First-principles data

| Compound | Functional | Remark | Result |
|---|---|---|---|
| melt-quenched amorphous Se$_{0.62}$Sb$_{0.38}$ | r2SCAN+rVV10 | - | density 5.252 g/cm³; mean bond length 2.650 Å; formation energy -0.176 eV/atom |
| melt-quenched amorphous Zr$_{0.35}$Al$_{0.27}$Ti$_{0.21}$Si$_{0.17}$O$_{1.86}$ | r2SCAN+rVV10 | a learned potential made the glass | density 4.01 g/cm³ |